Computed values

Within r2SCAN+rVV10 shifted to the HSE06 gap, HgZr2Br4 (C2/m) is found to have a photon energy hν at the 10 per micron onset of direct absorption of 1.35 eV and an ideal PCE at 0.5 μm absorber thickness (direct transitions only) of 27.9 %.
C14H10N2O4PtS4 (P-1) was studied in r2SCAN+rVV10 shifted to the HSE06 gap, where its photon energy hν at the 10 per micron onset of direct absorption equals 2.63 eV and its ideal PCE at 0.5 μm absorber thickness (direct transitions only) equals 26.6 %.
garnet-type Sr3In2Ge3O12 was studied in r2SCAN shifted to the HSE06 gap, where its photon energy hν at the 10 per micron onset of direct absorption equals 5.39 eV, its optical absorption coefficient for vertical transitions at a wavelength of 589 nm equals 0.00 per μm and its ideal PCE at 0.5 μm absorber thickness (direct transitions only) equals 0.0 %.
pyrochlore-type Pd2In2O7 was studied in r2SCAN shifted to the HSE06 gap, where its photon energy hν at the 10 per micron onset of direct absorption equals 3.69 eV, its optical absorption coefficient for vertical transitions at a wavelength of 589 nm equals 0.00 per μm and its ideal PCE at 0.5 μm absorber thickness (direct transitions only) equals 1.2 %.
Within r2SCAN shifted to the HSE06 gap + spin-orbit coupling, Ba2TiPoO6 (Fm-3m) is found to have a photon energy hν at the 10 per micron onset of direct absorption of 3.27 eV, an optical absorption coefficient for vertical transitions at a wavelength of 589 nm of 0.00 per μm and an ideal PCE at 0.5 μm absorber thickness (direct transitions only) of 7.0 %.
Cs2NaSbBr6 (Fm-3m) was studied in r2SCAN+rVV10 shifted to the HSE06 gap, where its photon energy hν at the 10 per micron onset of direct absorption equals 3.54 eV, its optical absorption coefficient for vertical transitions at a wavelength of 589 nm equals 0.00 per μm and its ideal PCE at 0.5 μm absorber thickness (direct transitions only) equals 1.5 %.
Cs2Hg2F7 (P-1) was studied in r2SCAN shifted to the HSE06 gap, where its photon energy hν at the 10 per micron onset of direct absorption equals 0.83 eV and its ideal PCE at 0.5 μm absorber thickness (direct transitions only) equals 21.5 %.
TlHg2UF6 (Fm-3m) was studied in r2SCAN+U shifted to the HSE06 gap, where its photon energy hν at the 10 per micron onset of direct absorption equals 4.89 eV, its optical absorption coefficient for vertical transitions at a wavelength of 589 nm equals 0.00 per μm and its ideal PCE at 0.5 μm absorber thickness (direct transitions only) equals 4.7 %.